formula  space group  method  result
NaAgSrBr4  Imma  HSE  computed lowest direct bandgap 4.20 eV; computed band gap including spin-orbit coupling 4.14 eV
HfNb4S8  P63/mmc  HSE  computed lowest direct bandgap 0.77 eV; computed band gap including spin-orbit coupling 0.37 eV; computed Eg^dir (with SOC) 0.68 eV
ZrOSe  P213  HSE  computed lowest direct bandgap 3.62 eV; computed band gap including spin-orbit coupling 2.80 eV
MnNp2Cl8  C2/m  HSE  computed lowest direct bandgap 3.36 eV
K2MnGe3O8  R3m  HSE  computed lowest direct bandgap 1.86 eV; volumetric mass density 4.09 g/cm3; formation energy with respect to competing phases 119 meV/atom
WO2  R3m  HSE  computed lowest direct bandgap 2.32 eV; computed band gap including spin-orbit coupling 1.62 eV
Sr2BiIn3O8  R3m  HSE  computed lowest direct bandgap 3.52 eV; computed band gap including spin-orbit coupling 3.24 eV; computed Eg^dir (with SOC) 3.24 eV
Mn3W(PO4)6  R3  HSE  computed lowest direct bandgap 3.23 eV; computed band gap including spin-orbit coupling 3.22 eV
AgCrO4  P21/c  HSE  computed lowest direct bandgap 1.70 eV
C15H12N2O2  P21  r2SCAN+rVV10  computed lowest direct bandgap 3.01 eV
HfTa6TeO20  P-4m2  HSE  computed lowest direct bandgap 2.41 eV; volumetric mass density 7.41 g/cm3; formation energy with respect to competing phases 27 meV/atom
clinoatacamite copper oxychloride  -  HSE  computed lowest direct bandgap 3.87 eV